{"compound": "MgAu4Ca5", "space_group": "P4/mmm", "method": "SevenNet-0 (machine-learned potential)", "cell volume V [Å³]": 256.8, "number of formula units Z": 1}
{"compound": "CrN2", "space_group": "P6_3/mmc", "method": "optB88-vdW+U", "unit-cell volume [Å³]": 48.09, "number of formula units Z": 2}